Computed values

Compound & Space group & Method & Result \\
\hline
lithium hexafluoroaluminate (Li₃AlF₆) & Pna2₁ & hybrid DFT (HSE06) & calculated energy gap 10.7 eV \\
Ba₂OsH₆ & Fm3̄m & DFT (r2SCAN) & energy above the ground-state hull 0.0 meV/atom; cohesive energy 3.56 eV/atom; crystallographic density D_x 5.98 g/cm^3; SOC-corrected formation energy -0.648 eV/atom \\